DFT results

tantalum niobium molybdenum telluride Ta2NbMoTe8 (Imm2, #44) by HSE06 hybrid DFT -> largest magnitude of the magnetisation integrated over one Ta-centred atomic sphere 0.51 μB, largest magnitude of the magnetisation integrated over one Mo-centred atomic sphere 0.51 μB, largest magnitude of the magnetisation integrated over one Nb-centred atomic sphere 0.36 μB